Crystal & Symmetry & Theory & Lowest direct exciton binding energy [eV] & Photon energy of the first optically allowed exciton resonance [eV] \\
\hline
strontium dioxide & No. 15 & HSE06+BSE & 2.852 & 4.597 \\